At the r2SCAN level, α-cristobalite-like CO2 shows a volume of the conventional unit cell of 89.91 Å³ and a number of formula units Z of 4. According to r2SCAN, Ba2ScSbO6 in Fm-3m has a volume of the conventional unit cell (Z = 4) of 555.6 Å³. At the r2SCAN level, Sc2CuAl3 in R-3m shows a unit cell volume (hexagonal axes, 18 atoms) of 306.7 Å³. According to r2SCAN+rVV10, Sb2Se2S in Pnma has a volume of the conventional unit cell of 539.4 Å³, a number of formula units Z of 4 and a volume per atom of 26.97 Å³. At the PET-OMat-S (machine-learned potential) level, Mo3Mn3IrPt in Pm shows a cell volume V (8 atoms) of 109.2 Å³. According to HSE06, Ru2Si3 in Pbcn has a unit cell volume of 538.8 Å³ and a number of formula units Z of 8. At the r2SCAN level, MoIn2SbO8 in Cmmm (remark: not the ground state) shows a cell volume V (24 atoms) of 292.1 Å³. According to r2SCAN, Mg3PCl3 in Pm-3m has a conventional cell volume of 140.7 Å³ and a number of formula units Z of 1. According to PBE, cubic Ag2O in Pn-3m has a unit-cell volume of 111.3 Å³ and a number of formula units Z of 2. At the r2SCAN level, Fe2BS in P6_3/mmc shows a unit cell volume of 90.56 Å³ and a number of atoms in the cell of 8. According to r2SCAN+rVV10, BiAuOI2 in Cmme has a unit cell volume of 543.0 Å³, a number of atoms in the cell of 20 and a volume per atom of 27.15 Å³. According to BEEF-vdW, NaO in P-62m has a volume of the unit cell (12 atoms) of 155.6 Å³ and a volume per atom of 12.96 Å³. At the r2SCAN level, Sc4ZrAg3 in P4/mmm shows a cell volume V of 167.2 Å³ and a number of atoms in the cell of 8. According to r2SCAN, TaTcIrAl in F-43m has a cell volume V of 238.0 Å³, a number of formula units Z of 4 and a volume per atom of 14.87 Å³. At the r2SCAN level, Sc7As3Se6 in P4/mmm shows a unit cell volume (32 atoms) of 722.2 Å³. At the PBEsol level, CdSnAsSb in Cm shows a conventional cell volume (8 atoms) of 247.4 Å³.